DFT results

TcIBr3 (#9) | HSE06 | calculated min. direct gap 1.84 eV
BaUTe4 (C2/m), at 300 K | r2SCAN+rVV10 (remark: metallic, and in good metals electrons carry most of the heat; the lattice part leaves out scattering by electrons, so may be too high) | a-axis lattice thermal conductivity of a single 100 nm grain 0.66 W/mK | lattice thermal conductivity along the b axis within a single 100 nm grain 1.4 W/mK | c-axis lattice thermal conductivity of a single 100 nm grain 0.73 W/mK
Sc3HfZr2Ir6 (#12) | PBEsol | near-Fermi-level density of states (DOS, window half-width ≈ 0.4 eV) 0.564 states/eV per atom | modulus of rigidity (Hill average) 72.71 GPa | polycrystalline Young's modulus (Hill) 194.4 GPa | Γ-point frequency of the computational cell's topmost phonon branch 276.0 1/cm | alloy formation enthalpy from the Cmmm parent compounds ScHfIr2 and ScZrIr2 0.449 meV per atom | ν (Hill average) 0.337
Sc6Ge2AsTe3 (#12) | r2SCAN | principal EFG component Vzz at the Ge site 0.57 ×10²¹ V/m² | quadrupole asymmetry parameter for germanium 0.30 | abs(CQ) for Ge 2.71 MHz | highest ν_NQR(Ge) 0.448 MHz | principal EFG component Vzz at the As site -0.27 ×10²¹ V/m² | quadrupole asymmetry parameter for arsenic 0.91
KLaFe(CN)6 (#163), hole carriers | r2SCAN with spin–orbit coupling (remark: The holes are so heavy that they may hop rather than move in bands, which the calculation assumes) | 300 K Seebeck coefficient when doped to 1e+18 carriers per cubic centimeter 704 uV/K | 300 K Seebeck coefficient when doped to 1e+19 carriers per cubic centimeter 506 uV/K | 300 K Seebeck coefficient when doped to 1e+20 carriers per cubic centimeter 307 uV/K
VMnFeMg (#131) | LDA (remark: doubtful) | near-Fermi-level density of states (DOS, window half-width ≈ 0.4 eV) 1.095 states/eV per atom | near-EF spin polarization -31.60 % | largest atomic spin magnetic moment 2.609 Bohr magnetons
UCd2P2O10 (C2/m) | HISS | calculated lowest direct band-gap energy E_dir 4.764 eV | direction-averaged hole mass mh (harmonic mean) 1.710 m0
TaNb3S8 (R3m) | HSE06+D3(BJ) | atomic volume 18 Å³ per atom
Cu2CdGeTe2Se2 (#5), for T = 300 K | r2SCAN+rVV10 | cubic anharmonicity of the forces at classical thermal amplitudes as a percentage of the harmonic term 22 | Γ_4ph as a percentage of Γ_total for heat-carrying phonons 16 | wave-like tunneling share of κL in percent 2
amorphous Si3N4, interstitial Au, mean over sites | HSE06 (remark: this method failed its lab check in oxides; a learned potential made the glass) | U_eff (q = +1) 2.43 eV | U_eff (q = 0) -0.49 eV
Rb2WF6 (#164) | r2SCAN+U | m*_DOS (electrons) 5.9 m0 | effective DOS Nc (T = 300 K) 3.6e+20 per cm³ | energy separation to the next conduction band of the same spin 2.15 eV | opposite-spin CB edge relative to the overall CB minimum 0.88 eV | hole effective mass 16 m0 | mdh* 12 m0
SrIrAl4Si2 (#123) | r2SCAN | incompressibility 99 GPa
AgBOF2 (P21/c) | r2SCAN | E_hull 0.0 meV per atom | cohesive energy (E_coh) 4.93 eV/atom | D_calc 4.92 g cm⁻³
SnS2 (#227), interstitial S (S_i) | r2SCAN with HSE06 band edges (remark: further charges may be stable) | (1+/0) thermodynamic transition level above the valence band edge 0.93 eV | (1+/0) thermodynamic transition level below the conduction band edge 1.15 eV
I4/mmm Y2BiO2(001) on Pnma Ni3B(010) | r2SCAN+rVV10 | work of separation per unit area 3.12 J/m2 | shortest distance across the interface 2.56 Å | contact potential difference Φ(Y2BiO2) − Φ(Ni3B) -0.91 eV
CoNi7 (#225) | RPA@PBEsol (remark: doubtful: it includes the strain energy of another functional's geometry) | formation energy per atom 0.0 eV/atom
ZnGa2Te4 (#121), for T = 600 K | r2SCAN+rVV10 | lattice thermal conductivity 3.0 W/mK | isotopically pure lattice thermal conductivity 3.0 W/mK | lattice thermal conductivity at a crystallite size of 100 nm 2.1 W/mK | thermal diffusivity due to phonons 2.2 mm²/s | CV 1.37 MJ/(m³ K) | heat-capacity-weighted relative anharmonic linewidth (% of phonon frequency) 2.2
CaTi2O4 (#88) | HSE06 | largest absolute integrated magnetization in any Ti atomic sphere 0.68 Bohr magnetons
LaMgSn6 (#123) | r2SCAN (remark: metallic, and in good metals electrons carry most of the heat) | Pugh ratio (K/G) 2.67 | compressional wave velocity 3.50 km s⁻¹ | transverse elastic wave velocity vt 1.75 km s⁻¹ | mean sound velocity vm 1.96 km s⁻¹ | Debye characteristic temperature 196 K | κL,min 0.44 W/mK
Y3Co4Ge4 (#71) | r2SCAN | plasma energy ħω_p 2.80 eV | RMS Fermi velocity 2.88 ×10⁵ m/s | resistivity–mean free path product (ρλ) 19.8 ×10⁻¹⁶ Ω m² | minimum plasma energy ħω_p 2.11 eV | ωp,max 3.09 eV | figure of merit ρλ along the optimal transport axis 15.9 ×10⁻¹⁶ Ω m²
Sr3ScZn4 (#123) | r2SCAN | average Bader volume per Sr atom 21.3 Å3 | average Bader volume per Sc atom 13.9 Å3 | average Bader volume per Zn atom 32.3 Å3
Bi4SiSe7 (#164), hole carriers | r2SCAN with spin–orbit coupling (remark: The undoped crystal's own electrons and holes change the coefficient by 10 μV/K or more up to 10¹⁹ per cm³ at 300 K, up to 10²⁰ at 600 K and up to 10²¹ at 900 K, and the second set's often at heavier doping and lower temperature too. Those values, of which some even have their sign reversed, hang on the gap, and on giving electrons and holes the same relaxation time. r2SCAN usually makes a gap too narrow. HSE06 gives these bands a gap of 0.22 eV) | 900 K Seebeck coefficient when doped to 1e+18 carriers per cubic centimeter -87 uV/K | 900 K Seebeck coefficient when doped to 1e+19 carriers per cubic centimeter -78 uV/K | 900 K Seebeck coefficient when doped to 1e+21 carriers per cubic centimeter 124 uV/K
dolomite-type CaCo(CO3)2, for T = 600 K | r2SCAN+U | cubic anharmonicity of the forces at classical thermal amplitudes as a percentage of the harmonic term 18 | Γ_4ph as a percentage of Γ_total for heat-carrying phonons 20 | wave-like tunneling share of κL in percent 19
SmRhO3 (#62) | r2SCAN | 5d orbital population per Sm atom (occupied states) 1.2 | centroid of the occupied Sm 5d PDOS (E_VBM = 0) -4.49 eV | 4d orbital population per Rh atom (occupied states) 7.3 | centroid of the occupied Rh 4d PDOS (E_VBM = 0) -2.75 eV | 2p orbital population per O atom (occupied states) 4.9 | centroid of the occupied O 2p PDOS (E_VBM = 0) -4.06 eV